DFT results

## La3TiBi5 in P63/mcm
PBEsol, quasi-harmonic to first order results
mean linear thermal expansion from 300 to 1000 K by PBEsol: 14.4 10⁻⁶/K
mean linear thermal expansion at 300 K by PBEsol: 14.2 10⁻⁶/K
mean Grüneisen parameter at 300 K by PBEsol: 1.80
thermal pressure coefficient at 300 K by PBEsol: 2.56 MPa/K